{"formula": "MoNi₁₂Cu₃", "sg": "#123", "xc": "r2SCAN meta-GGA", "mean Bader basin volume (Mo) [Å³]": 12.5, "mean Bader basin volume (Ni) [Å³]": 10.9, "mean Bader basin volume (Cu) [Å³]": 10.6}
{"formula": "Cs2CdNp3S8", "sg": "Cm", "xc": "r2SCAN+rVV10", "mean Bader basin volume (Cs) [Å³]": 39.6, "mean Bader basin volume (Cd) [Å³]": 18.1, "mean Bader basin volume (Np) [Å³]": 19.1, "mean Bader basin volume (S) [Å³]": 32.9}
{"formula": "Pt₃Bi₂Sb", "sg": "#63", "xc": "r2SCAN meta-GGA", "mean Bader basin volume (Pt) [Å³]": 22.0, "mean Bader basin volume (Bi) [Å³]": 23.5, "mean Bader basin volume (Sb) [Å³]": 20.7}
{"formula": "BaMg2Tl2", "sg": "I4/mmm", "xc": "r2SCAN meta-GGA", "mean Bader basin volume (Ba) [Å³]": 30.9, "mean Bader basin volume (Mg) [Å³]": 10.6, "mean Bader basin volume (Tl) [Å³]": 49.4}
{"formula": "MAB phase manganese aluminium boride", "xc": "r2SCAN meta-GGA", "mean Bader basin volume (Mn) [Å³]": 11.1, "mean Bader basin volume (Al) [Å³]": 7.6, "mean Bader basin volume (B) [Å³]": 9.1}
{"formula": "Sc₃Ga₅", "sg": "#62", "xc": "r2SCAN meta-GGA", "mean Bader basin volume (Sc) [Å³]": 12.0, "mean Bader basin volume (Ga) [Å³]": 21.7}
{"formula": "La₃Co₃Ga", "sg": "#63", "xc": "r2SCAN meta-GGA", "mean Bader basin volume (La) [Å³]": 24.6, "mean Bader basin volume (Co) [Å³]": 19.2, "mean Bader basin volume (Ga) [Å³]": 21.6}
{"formula": "Bi₂MgMnO₆", "sg": "#14", "xc": "r2SCAN+U", "mean Bader basin volume (Bi) [Å³]": 16.4, "mean Bader basin volume (Mg) [Å³]": 4.5, "mean Bader basin volume (Mn) [Å³]": 6.6, "mean Bader basin volume (O) [Å³]": 12.1}
{"formula": "titanium monoaluminide", "sg": "#63", "xc": "r2SCAN meta-GGA", "mean Bader basin volume (Ti) [Å³]": 13.0, "mean Bader basin volume (Al) [Å³]": 19.7}
{"formula": "MgZr2Rh3", "sg": "P4/mmm", "xc": "r2SCAN meta-GGA", "mean Bader basin volume (Mg) [Å³]": 5.7, "mean Bader basin volume (Zr) [Å³]": 13.0, "mean Bader basin volume (Rh) [Å³]": 23.3}
{"formula": "CsCmS4", "sg": "P4/nbm", "xc": "r2SCAN+rVV10", "mean Bader basin volume (Cs) [Å³]": 37.0, "mean Bader basin volume (Cm) [Å³]": 18.8, "mean Bader basin volume (S) [Å³]": 24.8}
{"formula": "AgSnO(AsO₄)", "sg": "#15", "xc": "r2SCAN meta-GGA", "mean Bader basin volume (Ag) [Å³]": 18.4, "mean Bader basin volume (Sn) [Å³]": 9.8, "mean Bader basin volume (As) [Å³]": 7.6, "mean Bader basin volume (O) [Å³]": 13.8}